Crystal & Symmetry & Theory & Remark & Result \\
\hline
Co & Fm-3m & r²SCAN-L & - & volume of the conventional unit cell 42.90 Å³; number of atoms in the cell 4; volume per atom 10.73 Å³ \\
CrNbCN & P3m1, trigonal & rSCAN & - & volume of the conventional unit cell (Z = 1) 39.28 Å³; volume per atom 9.819 Å³ \\
IrBa$_3$O$_6$ & C2/m, monoclinic & MACE-MPA-0 (machine-learned potential) & not the ground state & volume of the conventional unit cell (Z = 2) 350.6 Å³ \\
SnIn$_2$As & P6$_3$/mmc, hexagonal & optPBE-vdW & - & volume of the conventional unit cell (Z = 2) 218.8 Å³; volume per atom 27.35 Å³ \\
SnCd$_4$SiO$_8$ & F-43m, cubic & SevenNet-0 (machine-learned potential) & - & volume of the conventional unit cell 747.8 Å³; number of formula units Z 4 \\
Ti$_3$TaP$_4$ & C2, monoclinic & r²SCAN & - & volume of the conventional unit cell (16 atoms) 249.6 Å³; volume per atom 15.60 Å³ \\
CCTO (Ti$_4$Cu$_3$CaO$_{12}$) & - & PET-OMat-S (machine-learned potential) & - & volume of the conventional unit cell (Z = 2) 414.4 Å³ \\
GaInCdSiAs$_4$ & I-4, tetragonal & GGA-PBEsol & - & volume of the conventional unit cell 392.4 Å³; number of formula units Z 2 \\
Y$_3$BePS$_4$ & P-43m, cubic & PET-MAD-S 1.6 (machine-learned potential) & - & volume of the conventional unit cell 204.4 Å³; number of formula units Z 1; volume per atom 22.71 Å³ \\
Mg2HfRh & P4/nmm & GGA-PBEsol & - & volume of the conventional unit cell (8 atoms) 150.3 Å³ \\
Ni$_2$Lu$_3$Ge$_3$ & Cmcm, orthorhombic & GGA-PBE & - & volume of the conventional unit cell 578.6 Å³; number of atoms in the cell 32 \\
NpPt2Ge2 & I4/mmm & HISS & not the ground state; doubtful: it relaxed to a cell whose proportions differ from the given one's by over 8% & volume of the conventional unit cell 189.2 Å³; number of formula units Z 2; volume per atom 18.92 Å³ \\
BaNi3Zn2 & P6/mmm & r²SCAN & - & volume of the conventional unit cell (Z = 1) 96.95 Å³; volume per atom 16.16 Å³ \\
Cd$_3$MgSTe$_3$ & R3m, rhombohedral & r²SCAN+D4 & - & volume of the conventional unit cell (hexagonal axes) 764.4 Å³; number of atoms in the cell 24 \\
Pt$_2$NiCo$_{21}$ & Immm, orthorhombic & EAM (force field) & - & volume of the conventional unit cell (48 atoms) 544.8 Å³ \\
MoLiRb$_2$F$_6$ & Fm-3m, cubic & r²SCAN+U & - & volume of the conventional unit cell 580.4 Å³; number of formula units Z 4; volume per atom 14.51 Å³ \\
ordered Cd$_{0.75}$Zn$_{0.25}$Se & Pm, monoclinic & PET-OMAD-S (machine-learned potential) & - & volume of the conventional unit cell 212.9 Å³; number of atoms in the cell 8 \\
BaCaAs & I4/mmm & r²SCAN+rVV10 & - & volume of the conventional unit cell 384.6 Å³; number of atoms in the cell 12 \\
chalcopyrite MgSiP$_2$ & - & r²SCAN+rVV10 & - & volume of the conventional unit cell 331.7 Å³; number of formula units Z 4 \\
Mo$_3$Nb$_2$HfN$_6$ & P-62m, hexagonal & GGA-PBEsol & - & volume of the conventional unit cell (12 atoms) 124.9 Å³ \\
Pd$_3$Te & Fm-3m, cubic & LDA & - & volume of the conventional unit cell (Z = 4) 254.2 Å³ \\
Ca2PdCuP2 & P-6m2 & r²SCAN & - & volume of the conventional unit cell 115.4 Å³; number of atoms in the cell 6; volume per atom 19.23 Å³ \\
Ga$_2$Os & Fddd, orthorhombic & r²SCAN & - & volume of the conventional unit cell 339.4 Å³; number of formula units Z 8; volume per atom 14.14 Å³ \\
Ca2PI & R-3m & GGA-PBE & - & volume of the conventional unit cell (hexagonal axes, Z = 3) 360.0 Å³ \\
CsRbAg2F6 & I422 & MACE-MPA-0 (machine-learned potential) & - & volume of the conventional unit cell (20 atoms) 361.4 Å³ \\
K4ZnAsP & R3m & r²SCAN & - & volume of the conventional unit cell (hexagonal axes, 21 atoms) 740.8 Å³ \\
ScInO3 & P63/mmc & LDA & - & volume of the conventional unit cell (Z = 2) 123.0 Å³ \\
TaWMoN3 & R3 & HISS+SOC & - & volume of the conventional unit cell (hexagonal axes) 181.8 Å³; number of formula units Z 3 \\
AgNb & P4/nmm, tetragonal & GGA-PBEsol & - & volume of the conventional unit cell 137.2 Å³; number of atoms in the cell 8 \\
WNbTaHf$_2$C$_5$ & Cm, monoclinic & rev-vdW-DF2 & - & volume of the conventional unit cell (Z = 2) 226.3 Å³ \\
InZr$_4$B$_2$S & P-6m2, hexagonal & SevenNet-0 (machine-learned potential) & - & volume of the conventional unit cell 143.3 Å³; number of formula units Z 1; volume per atom 17.92 Å³ \\
A15 IrTi$_3$ & Pm-3n, cubic & PET-OMat-S (machine-learned potential) & - & volume of the conventional unit cell 126.0 Å³; number of atoms in the cell 8 \\